Calculated properties

r2SCAN+rVV10 run on BeZrTe (beryllium zirconium telluride) (No. 139) finished: mass density = 6.31 g/cm³, E_hull (compound itself excluded from the hull) = 418 meV/atom, cohesive energy of the solid = 4.48 eV/atom, DOS at EF = 0.57 per eV per atom
r2SCAN+D3(BJ) run on carborundum (No. 65) finished: formation energy = 0.26 eV/atom [observed: SiC (3C, F-43m): formation enthalpy = -62.7 kJ/mol (298 K)]
r2SCAN meta-GGA run on Mg-Zr-Pt compound Mg2Zr7Pt (No. 99) finished: mass density = 6.68 g/cm³, cohesive energy of the solid = 5.08 eV/atom, DOS at EF = 1.012 per eV per atom
PBE0 run on RbTl4F5 (rubidium thallium fluoride) (No. 87) finished: net magnetic moment μ = 0.00 μ_B/atom
DFT (PBEsol) run on SrPb (Cmcm) (remark: doubtful) finished: mean Fermi velocity ⟨vF⟩ = 4.387 10⁵ m/s
SCAN run on Heusler ZrNi2In (No. 225) finished: mean atomic volume = 15.2 Å3/atom
r2SCAN meta-GGA run on ZnIn2SiP4 (No. 121) finished: net magnetic moment μ = 0.00 μ_B/atom
Boltzmann equation in r2SCAN run on CaMgPt2O6 (calcium magnesium platinum oxide) (No. 12), temperature: 300 finished: average κL at 300 K (BTE, r2SCAN) = 17.21 W m⁻¹ K⁻¹, wave-like tunneling fraction of the lattice thermal conductivity at 300 K from the Boltzmann transport equation with r2SCAN = 1 %